DFT results

Calculations on holes in the valence band of orthorhombic CuSi2P3 (Imm2) with HSE06 + SOC yield a Seebeck coefficient α for a doping density of 1e+18/cm³ at 300 K of 461 μV/K, a Seebeck coefficient α for a doping density of 1e+19/cm³ at 300 K of 287 μV/K, a Seebeck coefficient α for a doping density of 1e+20/cm³ at 300 K of 118 μV/K and a Seebeck coefficient α for a doping density of 1e+21/cm³ at 300 K of 19 μV/K. With r²SCAN, we obtain for orthorhombic ScAsO4 (Cmcm) (absolute temperature 300 K) a κ_L ∥ a (within one 100 nm grain) of 8.6 W/m·K, an intragranular κ_lat along the b axis (grain size 100 nm) of 5.1 W/m·K and a phonon thermal conductivity in the c direction inside one 100 nm grain of 8.2 W/m·K. Calculations on orthorhombic SrHgGeSe4 (Ama2) with r2SCAN+rVV10 yield a Ge a-axis RMS displacement at 298 K of 0.117 Å, a r.m.s. amplitude of vibration of germanium parallel to the b axis at 298 K of 0.106 Å, a u_rms,∥c(Ge, 298 K) of 0.098 Å, a Se a-axis RMS displacement at 298 K of 0.120 Å, a r.m.s. amplitude of vibration of selenium parallel to the b axis at 298 K of 0.120 Å and a u_rms,∥c(Se, 298 K) of 0.121 Å. With r2SCAN+U, we obtain for monoclinic Li2FeSiO4 (P21/c) a B_0 of 96 GPa.